DFT results

compound, symmetry, method, result
ZnC4H4Se4, C2, PET-MAD-S 1.6 (machine-learned potential), cell volume V 489.6 Å³; number of atoms in the cell 26
C2Ge2PbSi3, "P3m1, trigonal", DFT (LDA), cell volume V (Z = 1) 125.8 Å³
ordered Sn0.5Si0.5C, "R3m, rhombohedral", r²SCAN+rVV10, "cell volume V (hexagonal axes, 12 atoms) 163.1 Å³"
TmZn2, "Imma, orthorhombic", DFT-r2SCAN, cell volume V 225.8 Å³; number of formula units Z 4
NaAg3I4, P-43m, DFT-PBE, cell volume V 307.2 Å³; number of formula units Z 1
CuMg, "P4/mmm, tetragonal", PET-MAD-S 1.6 (machine-learned potential), cell volume V 30.41 Å³; number of formula units Z 1
ReSe8TaW2, "Pmm2, orthorhombic", HSE06+D3(BJ), cell volume V (Z = 1) 226.6 Å³
Al3CrGa, "R-3m, rhombohedral", DFT-PBEsol, cell volume V (hexagonal axes) 266.5 Å³; number of atoms in the cell 15